crystal & symmetry & case & functional & result \\
\hline
NbIr & P4/mmm, No. 123 & +1.6% (110) biaxial strain & DFT-PBEsol & lowest Γ-point phonon frequency excluding acoustic modes (imaginary reported as negative) 142.7 cm⁻¹ \\
In₂Ga₃AsSb₄ & R3m, No. 160 & - & DFT (r2SCAN) & lowest Γ-point phonon frequency excluding acoustic modes (imaginary reported as negative) 30.08 cm⁻¹; average κL at 300 K 13.91 W/mK; κL perpendicular to c at 300 K 15.57 W/mK; mean κ_lat of the monoisotopic crystal at T = 300 K 14.05 W/mK \\
V₂SiMoC₄ & P3m1, No. 156 & - & DFT-PBEsol & lowest Γ-point phonon frequency excluding acoustic modes (imaginary reported as negative) 83.19 cm⁻¹ \\
CdHg₄Se₅ & I-4, No. 82 & - & DFT-PBEsol & lowest Γ-point phonon frequency excluding acoustic modes (imaginary reported as negative) 24.30 cm⁻¹; average κL at 300 K 0.939 W/mK; κL perpendicular to c at 300 K 0.965 W/mK; lattice contribution to the c-axis thermal conductivity at 300 K 0.886 W/mK; mean κ_lat of the monoisotopic crystal at T = 300 K 0.941 W/mK \\
MgLaCu & P4/nmm, No. 129 & - & DFT-PBEsol & lowest Γ-point phonon frequency excluding acoustic modes (imaginary reported as negative) 68.05 cm⁻¹; phonon-limited basal-plane resistivity at 300 K 50.76 μΩ-cm; phonon-limited resistivity along the c axis at 300 K 140.8 μΩ-cm; dimensionless electron–phonon coupling λel-ph 0.764; electron mean free path λ (300 K) 2.545 nm \\
BS & P-3m1 & - & rVV10 & lowest Γ-point phonon frequency excluding acoustic modes (imaginary reported as negative) 202.4 cm⁻¹ \\
V3Zn6Al2Ga & C2/m & -2.25% biaxial strain in the (001) plane & DFT (r2SCAN) & lowest Γ-point phonon frequency excluding acoustic modes (imaginary reported as negative) 124.9 cm⁻¹ \\
VMoIrRh & Pmmm, No. 47 & - & PET-OMat-S (machine-learned potential) & lowest Γ-point phonon frequency excluding acoustic modes (imaginary reported as negative) 92.66 cm⁻¹ \\